Computed values

At the SevenNet-0 (machine-learned potential) level, Li (Fm-3m) shows a unit cell volume of 80.61 Å³ and a number of atoms in the cell of 4.